First-principles data

orthorhombic In2WO6 in No. 19 by HSE06 => computed direct band gap 4.20 eV, computed band gap with SOC 4.12 eV, computed SOC-corrected minimum direct gap 4.12 eV
Co2Ir in P-6m2, on the lattice of Ru2Ir by PBEsol => frequency of the lowest Γ-point optical mode (negative values denote imaginary frequencies) 48.85 cm⁻¹
cubic Rb2HfTeO6 in No. 225 by r²SCAN+rVV10 => D_calc 7.21 g/cm3, energy relative to competing phases -14 meV/atom, crystal binding energy relative to isolated atoms 5.07 eV per atom
Sc2FeIrGa4 in Amm2 by r²SCAN => resistivity–mean free path product along the worst axis 52.8 ×10⁻¹⁶ Ω m²
orthorhombic Ti3B3N in No. 63 by HSE06 => volume 9.3 Å³/atom
Pd6Pt2Al in P42/mnm by r²SCAN => real part ε_1 of the complex permittivity for 633 nm light -15, ε_2 at 633 nm 19
rhombohedral Er3Pt4 in No. 148 by r²SCAN => interband contribution to ε_2 at 0.5 eV 72, interband contribution to ε_2 at 0.75 eV 50, interband contribution to ε_2 at 1 eV 45, interband contribution to ε_2 at 1.25 eV 36, interband contribution to ε_2 at 1.5 eV 29, interband contribution to ε_2 at 2 eV 20
monoclinic CaInGa in No. 12 by r²SCAN => Ga–Ga nearest-neighbor distance 2.60 Å, shortest In–Ga distance 2.77 Å, shortest Ca–Ga distance 3.22 Å
Sc2InO in R-3m by SevenNet-0 (machine-learned potential) (remark: doubtful: it relaxed to a cell whose proportions differ from the given one's by over 8%) => volume 16.7 Å³/atom
tetragonal BaGa2Sn2 in No. 139 by r²SCAN => volume 26.9 Å³/atom
VAu4 in C2/m by PBEsol+SOC => net magnetization 0.00 Bohr magnetons per atom [experimental value: VAu4 (Ni4Mo type, I4/m): saturation moment per atom = 0.184 μB]
cubic cerium dialuminide in No. 227 by r²SCAN => partial DOS of Ce 5d states at E_F per eV and Ce atom 0.75, partial DOS of Ce 4f states at E_F per eV and Ce atom 1.48, partial DOS of Al 3p states at E_F per eV and Al atom 0.29
Ti3O5 in P1 by r²SCAN+U => VB1–VB2 splitting in the spin channel of the VBM 0.17 eV
NbGa3 (001) deposited on CaO (100) by r²SCAN+rVV10 with HSE06 band edges (remark: this method failed a lab check: a barrier's change between two metals on one substrate) => φ_Bn 2.62 eV, φ_Bp 2.69 eV
orthorhombic CdBeSe2 in No. 33, T/K = 300 by r²SCAN => phonon frequency at which cumulative κ_lat reaches 50% of the total 30 cm⁻¹, phonon frequency at which cumulative κ_lat reaches 90% of the total 74 cm⁻¹
orthorhombic NiPdSi2O8 in No. 44 by r²SCAN => D_calc 5.553 g/cm3, nearest-neighbor distance averaged over all atoms 1.782 Å, a-axis lattice constant 6.039 Å, lattice parameter b 6.097 Å, c-axis length 5.674 Å, mean bond length between the Si site and its 6 nearest neighbours 1.791 Å
TiAu4Zn in C2/m by r²SCAN => mean Bader charge on titanium atoms 1.62 e, mean Bader charge on gold atoms -0.57 e, mean Bader charge on zinc atoms 0.66 e
Ca2AgGa6Sn in P-4m2 by r²SCAN => bare Drude plasma energy 4.69 eV, smallest eigenvalue of the unscreened plasma frequency tensor 1.98 eV, ħω of the lowest plasmon 13.04 eV, solar absorptivity of the opaque material 38 %, light transmittance τ_v of a 10 nm layer 16 %, width of the energy range where the principal components of Re ε differ in sign 0.39 eV
triclinic Fe2Sn13 in No. 2 by r²SCAN+DMFT at 600 K with a fixed double counting, paramagnetic => charge gap of the paramagnetic DMFT solution 0.0 eV, DMFT quasiparticle mass enhancement m*/m_b 1.24, DMFT-calculated electronic heat capacity coefficient per f.u. 21.3 mJ/(mol K²), largest equal-time local moment along one axis in DMFT 1.78 μ_B, maximum persistent local moment μ_loc (one Cartesian component, paramagnetic DMFT) 0.41 μ_B
rhombohedral Y6UO12 in No. 148, T/K = 600 by r²SCAN => lattice component of thermal conductivity (κ_l) 2.7 W/(m·K), lattice thermal conductivity without isotope scattering 2.7 W/(m·K), polycrystalline lattice thermal conductivity (100 nm grain size) 2.2 W/(m·K), thermal diffusivity α (lattice only) 0.96 mm²/s, ρc_v 2.77 MJ/(m³ K), heat-capacity-weighted phonon–phonon linewidth in per cent of frequency 4.6
a-Al2SiO5, Cl atom occupying an O site (Cl_O), ⟨…⟩ over sites by r²SCAN (remark: the same calculation in HSE06 failed its lab check; a learned potential made the glass) => ε(+1/0) − E_v 3.83 eV, ε(0/-1) − E_v 3.26 eV, ε(+1/-1) − E_v 3.54 eV
Zn3Al2S5Se in R3, -0.5% biaxial strain in the (0001) plane by r²SCAN => frequency of the lowest Γ-point optical mode (negative values denote imaginary frequencies) 78.98 cm⁻¹, ε_∞ (isotropic average) 5.087, n_∞ (orientational average) 2.256, Δn (n_e − n_o) 0.018
BiCuS2 (100)/Tb2O2Te (102) by r²SCAN+rVV10 => work per unit area to separate the interface into two free surfaces 1.02 J m⁻², shortest distance across the interface 2.78 Å, interface dipole potential 0.383 eV
rhombohedral B2NP in No. 160, (11-20)-oriented surface, 4.4 Å slab by HSE06 (remark: doubtful: it includes the strain energy of another functional's geometry) => surface energy σ 1.05 J m⁻²
monoclinic SnGe2F8 in No. 12 by HSE06 => computed band-gap energy 4.68 eV
CdSnSeTe, 2D form by r²SCAN (remark: without LO-TO splitting) => highest-frequency Γ mode without LO–TO splitting 176 cm⁻¹
trigonal Be3Zn3Se4Te2 in No. 156 by TM (remark: doubtful: it includes the strain energy of another functional's geometry) => E_f -0.48 eV per atom
Pt3TeS8 in R-3m by r²SCAN+rVV10 => number of electrons in occupied 5d states per Pt atom 8.2, occupied Pt 5d band center relative to the valence band maximum -4.78 eV, number of electrons in occupied 5s states per Te atom 1.9, occupied Te 5s band center relative to the valence band maximum -11.77 eV, number of electrons in occupied 5p states per Te atom 3.0, number of electrons in occupied 3p states per S atom 4.4
monoclinic C18H10F8N2O2 in No. 15 by r²SCAN+rVV10 => hull distance 332 meV/atom, crystal binding energy relative to isolated atoms 5.12 eV per atom, D_calc 1.78 g/cm3
CuAl2 (211)/RbCaF3 (110) by r²SCAN+rVV10 (remark: this method failed a lab check: work of separation) => work per unit area to separate the interface into two free surfaces 0.87 J m⁻²
rutile tin dioxide, In-In pair (In_Sn–In_Sn) by HSE06 => E_bind (energy released on pairing) for E_F at the VBM -0.01 eV, E_bind (energy released on pairing) for E_F at midgap -0.39 eV, E_bind (energy released on pairing) for E_F at the CBM -0.39 eV, E_bind (energy released on pairing) for neutral defects 0.32 eV
tetragonal SrCoIrB2 in No. 119 by r²SCAN => average volume of strontium atoms by Bader partitioning 18.4 Å^3, average volume of cobalt atoms by Bader partitioning 12.4 Å^3, average volume of iridium atoms by Bader partitioning 20.2 Å^3, average volume of boron atoms by Bader partitioning 12.2 Å^3